Computed values

With r²SCAN, we obtain for lead germanate (P3) a cohesive energy per atom of 4.53 eV/atom.

With r²SCAN, we obtain for BaCu₂GeS₄ (P3₁21) a cohesive energy per atom of 4.15 eV/atom.